DFT results

We ran DFT (r2SCAN) on YScGe [P-62m, hexagonal] and found that its Curie temperature TC is 913 K, its mean-field transition temperature TMF is 1340 K, its Curie–Weiss θ is 1330 K and its spin-wave bandwidth is 1160 meV.